r2SCAN predicts that monoclinic Co$_{2}$Rb$_{5}$S$_{6}$ [C2/m] has a unit cell volume (26 atoms) of 840.3 Å³ and a volume per atom of 32.32 Å³.
r2SCAN predicts that monoclinic Ta$_{2}$Ti$_{2}$Sr$_{2}$NaKN$_{8}$ [Pm] has a cell volume of 244.5 Å³ and a number of formula units Z of 1.
MACE-MPA-0 (machine-learned potential) gives rhombohedral GaFe$_{3}$Mn$_{2}$S$_{8}$ [R$\bar{3}$m] a unit cell volume (hexagonal axes) of 708.8 Å³ and a number of atoms in the cell of 42.
r2SCAN predicts that monoclinic Ta$_{4}$NaO$_{8}$ [Cm] has a volume of the conventional unit cell (Z = 6) of 945.4 Å³.
r2SCAN gives orthorhombic NpInY$_{2}$O$_{8}$ [Cmmm] a unit cell volume of 343.4 Å³, a number of formula units Z of 2 and a volume per atom of 14.31 Å³.
r2SCAN+D4 gives Fe2As [P4/nmm] a conventional cell volume of 82.86 Å³, a number of atoms in the cell of 6 and a volume per atom of 13.81 Å³.
GFN1-xTB (tight binding) predicts that 3R-molybdenum diselenide (remark: doubtful: it relaxed to a cell whose proportions differ from the given one's by over 8%) has a unit-cell volume (hexagonal axes) of 181.6 Å³ and a number of formula units Z of 3.
r2SCAN gives monoclinic Ag$_{24}$Sb$_{7}$NS$_{32}$ [Cm] a unit cell volume (Z = 2) of 2995 Å³.
r2SCAN+U gives KCoF4 [Cmcm] a cell volume (Z = 4) of 354.5 Å³.
LDA gives Pd5AgS [P4/mmm] a volume of the conventional unit cell of 102.7 Å³ and a number of atoms in the cell of 7.
r2SCAN predicts that Cd2Zn4SOTe4 [C2] has a unit cell volume (24 atoms) of 610.1 Å³.
r2SCAN predicts that tetragonal Sn$_{2}$Au$_{2}$AgTi [I$\bar{4}$2d] has a conventional cell volume (Z = 4) of 517.7 Å³.
r2SCAN+rVV10 predicts that Lu2SeS2 [Fddd] has a unit cell volume (80 atoms) of 1970 Å³.
PBE+U gives Na3CoNiO4 [Cmcm] a cell volume V of 479.2 Å³, a number of atoms in the cell of 36 and a volume per atom of 13.31 Å³.
r2SCAN gives monoclinic ordered Si$_{0.5}$Ge$_{0.125}$Sn$_{0.375}$ [Cm] a unit cell volume (16 atoms) of 408.4 Å³.
PET-OMat-S (machine-learned potential) predicts that rhombohedral Nb$_{4}$W$_{3}$ [R3m] has a unit cell volume (hexagonal axes, Z = 3) of 374.9 Å³.